Calculated properties

LaCaAuAg (F-43m) by PET-OMat-S (machine-learned potential) → V/N 26.1 Å³ per atom
Cd4Hg2SSe5 (P3m1) by PET-OMat-S (machine-learned potential) → formation energy from the elements -0.47 eV/atom